When Co5Pt (No. 38) is calculated with r2SCAN, the average volume of cobalt atoms by Bader partitioning is 10.7 Å3 and the average volume of platinum atoms by Bader partitioning is 16.4 Å3.
We ran r2SCAN on Hf6CN5 (C2/m) and found that its average volume of hafnium atoms by Bader partitioning is 11.1 Å3, its average volume of carbon atoms by Bader partitioning is 13.2 Å3 and its average volume of nitrogen atoms by Bader partitioning is 12.3 Å3.